Ag1 S7 Si1 Y3 in No. 173, 300 K
functional: r2SCAN
median vg of heat-carrying phonons along the direction of lowest κ: 1.9 km s⁻¹
median lifetime of the phonons responsible for heat conduction along the hardest heat-flow direction: 7.8 ps

C3 O3 Rb1 in No. 12
functional: HSE06
calculated minimum direct band gap: 1.55 eV
calculated band gap with SOC: 1.55 eV

LaAg2O4 in I41/a
functional: r²SCAN shifted to the HSE06 gap
calculated E_onset − Eg: 0.09 eV
photon energy hν at the 10 per micron onset of direct absorption: 1.76 eV
α at 589 nm (direct transitions only): 16 per μm
η_max of an ideal 0.5 μm thick solar cell (direct transitions only): 25.9 %

Co2Ni5Ga4Sb4 in R-3m
functional: r2SCAN
magnetic moment per atom: 0.0 μB/atom